Computed values

orthorhombic In4Au3Ca2Ge2 [Cmmm] by r²SCAN -> mean net atomic charge of Ca from Bader analysis 1.46 e, mean net atomic charge of Au from Bader analysis -1.20 e, mean net atomic charge of In from Bader analysis 0.46 e, mean net atomic charge of Ge from Bader analysis -0.57 e
Ti3CuO [Cmcm] by r²SCAN -> mean net atomic charge of Ti from Bader analysis 1.11 e, mean net atomic charge of Cu from Bader analysis -1.82 e, mean net atomic charge of O from Bader analysis -1.52 e